Simulation summary

Task: estimate the vdW-DF-cx result for SrGaTaO5 (C2/c, monoclinic).
Answer: formation energy -2.91 eV/atom

Task: estimate the HSE result for Cs2AgAlF6 (Fm-3m).
Answer: formation energy -2.92 eV/atom

Task: estimate the r2SCAN+rVV10 result for C12H8O10P2W2 (P-1, triclinic).
Answer: formation energy -0.54 eV/atom

Task: estimate the r²SCAN result for Ni2Cu3 (R-3m).
Answer: formation energy 0.03 eV/atom